r2SCAN meta-GGA gives MgTi2Rh3 in P4/mmm a shear modulus of 65.5 GPa, a Young's modulus of 173 GPa, a Poisson ratio of 0.32, a density of 8.01 g/cm³, a hydrostatic bulk modulus of 160 GPa and a universal anisotropy index of 0.27.
r2SCAN meta-GGA predicts that CoInCr4Se8 in F-43m has an electrons per atom (filled shells, Co 3d) of 7.5, a band centre from the Fermi level (filled shells, Co 3d) of -3.00 eV, an electrons per atom (filled shells, In 5s) of 1.0, a band centre from the Fermi level (filled shells, In 5s) of -7.43 eV, an electrons per atom (filled shells, In 5p) of 1.6 and an electrons per atom (filled shells, Cr 3d) of 4.7.